First-principles data

At the r2SCAN meta-GGA level, N1 Sn3 Ti5 (P63/mcm) shows an avg. Bader vol. (Ti) of 11.4 Å3, an avg. Bader vol. (Sn) of 27.2 Å3 and an avg. Bader vol. (N) of 11.8 Å3.
According to r2SCAN meta-GGA, Mo1 Nb6 Ni1 (I4/mmm) has an avg. Bader vol. (Nb) of 16.7 Å3, an avg. Bader vol. (Mo) of 18.9 Å3 and an avg. Bader vol. (Ni) of 15.7 Å3.
At the r2SCAN meta-GGA level, Ag1 S2 Sc1 (R-3m) shows an avg. Bader vol. (Ag) of 27.2 Å3, an avg. Bader vol. (Sc) of 10.0 Å3 and an avg. Bader vol. (S) of 27.4 Å3.
According to r2SCAN meta-GGA, YScZn2Sn2 (P63/mmc) has an avg. Bader vol. (Y) of 16.3 Å3, an avg. Bader vol. (Sc) of 13.3 Å3, an avg. Bader vol. (Zn) of 18.6 Å3 and an avg. Bader vol. (Sn) of 32.0 Å3.
At the r2SCAN meta-GGA level, ordered Mg0.5Cd0.25Zn0.25S (I-42m) shows an avg. Bader vol. (Mg) of 6.3 Å3, an avg. Bader vol. (Cd) of 20.4 Å3, an avg. Bader vol. (Zn) of 13.4 Å3 and an avg. Bader vol. (S) of 33.3 Å3.
According to r2SCAN+rVV10, Se1 Te2 Zr2 (P-3m1) has an avg. Bader vol. (Zr) of 14.9 Å3, an avg. Bader vol. (Te) of 38.9 Å3 and an avg. Bader vol. (Se) of 25.8 Å3.
According to r2SCAN meta-GGA, Bi1 Mg6 Zr1 (Amm2) has an avg. Bader vol. (Mg) of 14.4 Å3, an avg. Bader vol. (Zr) of 51.3 Å3 and an avg. Bader vol. (Bi) of 46.3 Å3.
At the r2SCAN+rVV10 level, Mn1 S2 Se4 V2 (R3m) shows an avg. Bader vol. (Mn) of 9.7 Å3, an avg. Bader vol. (V) of 9.9 Å3, an avg. Bader vol. (Se) of 25.7 Å3 and an avg. Bader vol. (S) of 23.0 Å3.
At the r2SCAN meta-GGA level, As2 Ba1 Pd5 (Immm) shows an avg. Bader vol. (Ba) of 24.4 Å3, an avg. Bader vol. (Pd) of 18.6 Å3 and an avg. Bader vol. (As) of 16.9 Å3.
According to r2SCAN+rVV10, Cr2 Na3 Pa1 Te6 (C2/m) has an avg. Bader vol. (Na) of 10.0 Å3, an avg. Bader vol. (Cr) of 13.6 Å3, an avg. Bader vol. (Pa) of 22.3 Å3 and an avg. Bader vol. (Te) of 43.0 Å3.
At the r2SCAN meta-GGA level, Pd1 Ru1 Sc1 Zn1 (Pmmm) shows an avg. Bader vol. (Sc) of 9.6 Å3, an avg. Bader vol. (Ru) of 19.3 Å3, an avg. Bader vol. (Pd) of 18.6 Å3 and an avg. Bader vol. (Zn) of 12.6 Å3.
At the r2SCAN meta-GGA level, C3 K2 N4 O5 (P21/c) shows an avg. Bader vol. (K) of 20.2 Å3, an avg. Bader vol. (C) of 7.1 Å3, an avg. Bader vol. (O) of 16.2 Å3 and an avg. Bader vol. (N) of 10.7 Å3.
According to r2SCAN meta-GGA, ordered Na0.5Li1.5PaS3 (C2/m) has an avg. Bader vol. (Na) of 8.7 Å3, an avg. Bader vol. (Li) of 4.0 Å3, an avg. Bader vol. (Pa) of 19.8 Å3 and an avg. Bader vol. (S) of 31.5 Å3.
At the r2SCAN+rVV10 level, Rb2GeBr5Cl (I4mm) shows an avg. Bader vol. (Rb) of 27.8 Å3, an avg. Bader vol. (Ge) of 10.7 Å3, an avg. Bader vol. (Br) of 35.3 Å3 and an avg. Bader vol. (Cl) of 31.4 Å3.
At the r2SCAN meta-GGA level, Al1 Cu1 La1 Ni1 (R3m) shows an avg. Bader vol. (La) of 23.9 Å3, an avg. Bader vol. (Ni) of 21.0 Å3, an avg. Bader vol. (Cu) of 19.8 Å3 and an avg. Bader vol. (Al) of 12.1 Å3.
At the r2SCAN+rVV10 level, Co1 Cs5 O2 Te1 (P4/mmm) shows an avg. Bader vol. (Cs) of 39.1 Å3, an avg. Bader vol. (Co) of 28.7 Å3, an avg. Bader vol. (O) of 16.8 Å3 and an avg. Bader vol. (Te) of 62.1 Å3.